Calculated properties

- Ac2CoMnO6 (space group P63mc): r2SCAN+U density 8.80 g/cm³, energy above competing phases 62 meV/atom
- CuBi (space group Pmma, No. 51): vdW-DF-cx density 10.65 g/cm³, states at Fermi level 0.35 per eV per atom
- Ca₂NF (space group Fd3̄m, No. 227): r2SCAN density 3.07 g/cm³, energy above competing phases -68 meV/atom, cohesive energy 4.72 eV/atom
- CsLa3Te4 (space group R-3m): r2SCAN density 5.68 g/cm³, energy above competing phases 8 meV/atom, cohesive energy 4.49 eV/atom, states at Fermi level 0.46 per eV per atom
- CsAu₃S₂ (space group Cmcm, No. 63): r2SCAN+rVV10 density 7.66 g/cm³, energy above competing phases 38 meV/atom, cohesive energy 3.54 eV/atom
- Pt₈In₂Al (space group P4/mmm, No. 123): r2SCAN density 16.90 g/cm³, cohesive energy 5.40 eV/atom, states at Fermi level 0.78 per eV per atom
- RbLi₂F₃ (space group Pnma, No. 62): r2SCAN density 3.15 g/cm³, energy above competing phases 13 meV/atom, cohesive energy 4.15 eV/atom
- Ba₉In₄ (space group I4/m, No. 87): r2SCAN density 4.72 g/cm³, cohesive energy 2.55 eV/atom
- ScZrN₂ (space group P4/mmm, No. 123): r2SCAN density 5.83 g/cm³, cohesive energy 6.93 eV/atom, states at Fermi level 0.213 per eV per atom
- LiP₂ (space group P2/m, No. 10): r2SCAN density 1.99 g/cm³, cohesive energy 3.14 eV/atom
- TiTaO4I (space group Pm), no spin: r2SCAN+rVV10 density 6.13 g/cm³, cohesive energy 6.39 eV/atom
- ZnGaCrO₄ (space group Imma, No. 74): r2SCAN+U density 5.76 g/cm³, energy above competing phases 4 meV/atom
- Li3Ni2SbO6 (space group C2/m): r2SCAN density 5.29 g/cm³, cohesive energy 4.56 eV/atom
- ferroelectric RbH₂PO₄ (space group Fdd2, No. 43): r2SCAN+rVV10 density 2.93 g/cm³, energy above competing phases -16 meV/atom, cohesive energy 4.55 eV/atom [lab value: RbH2PO4 (I-42d): density = 2.858 g/cm³ (298 K)]
- CdTi₂SnO₆ (space group R3̄, No. 148): r2SCAN density 4.96 g/cm³, energy above competing phases 14 meV/atom, cohesive energy 5.62 eV/atom
- LiCu₂Br₃ (space group Imm2, No. 44): r2SCAN density 4.44 g/cm³, energy above competing phases 37 meV/atom, cohesive energy 3.02 eV/atom